Computed values

## Y3Mg3Pt2Ag in P-62m
DFT-r2SCAN results
energy above the ground-state hull: 8 meV atom⁻¹
energy of cohesion: 4.29 eV atom⁻¹
total density of states (TDOS) at E_F: 0.77 per eV per atom
unrenormalized Sommerfeld coefficient γ_0: 16.29 mJ/(mol K²)
ρ: 7.08 g/cm³
formation energy with SOC: -0.757 eV atom⁻¹

## EuMnBi2 in #139
r2SCAN+rVV10 results
energy above the ground-state hull: 5 meV atom⁻¹
energy of cohesion: 3.33 eV atom⁻¹
total density of states (TDOS) at E_F: 0.21 per eV per atom
unrenormalized Sommerfeld coefficient γ_0: 2.00 mJ/(mol K²)
ρ: 9.18 g/cm³
formation energy with SOC: -0.577 eV atom⁻¹

## Ti5ZnIn4 in #123
DFT-r2SCAN results
energy above the ground-state hull: 15 meV atom⁻¹
energy of cohesion: 3.71 eV atom⁻¹
total density of states (TDOS) at E_F: 0.51 per eV per atom
unrenormalized Sommerfeld coefficient γ_0: 11.9 mJ/(mol K²)
ρ: 6.92 g/cm³

## CrCoIr3 in #2
DFT-r2SCAN results
energy above the ground-state hull: 122 meV atom⁻¹
energy of cohesion: 5.99 eV atom⁻¹
total density of states (TDOS) at E_F: 0.72 per eV per atom
unrenormalized Sommerfeld coefficient γ_0: 8.45 mJ/(mol K²)
ρ: 17.18 g/cm³
formation energy with SOC: -0.082 eV atom⁻¹

## Ba6Sr23 in #225
DFT-r2SCAN results
energy above the ground-state hull: 65 meV atom⁻¹
energy of cohesion: 1.79 eV atom⁻¹
total density of states (TDOS) at E_F: 1.06 per eV per atom
unrenormalized Sommerfeld coefficient γ_0: 72.5 mJ/(mol K²)
ρ: 2.61 g/cm³

## MoIrZn2 in #99
DFT-r2SCAN results
energy above the ground-state hull: 57 meV atom⁻¹
energy of cohesion: 4.11 eV atom⁻¹
total density of states (TDOS) at E_F: 0.36 per eV per atom
unrenormalized Sommerfeld coefficient γ_0: 3.40 mJ/(mol K²)
ρ: 12.25 g/cm³
formation energy with SOC: -0.177 eV atom⁻¹

## KPuIrO6 in #12
DFT-r2SCAN results
energy above the ground-state hull: 104 meV atom⁻¹
energy of cohesion: 4.97 eV atom⁻¹
total density of states (TDOS) at E_F: 0.17 per eV per atom
unrenormalized Sommerfeld coefficient γ_0: 3.69 mJ/(mol K²)
ρ: 6.53 g/cm³
formation energy with SOC: -1.901 eV atom⁻¹

## YTi2Si2 in I4/mmm
DFT-r2SCAN results
energy above the ground-state hull: 52 meV atom⁻¹
energy of cohesion: 5.33 eV atom⁻¹
total density of states (TDOS) at E_F: 0.32 per eV per atom
unrenormalized Sommerfeld coefficient γ_0: 3.80 mJ/(mol K²)
ρ: 4.32 g/cm³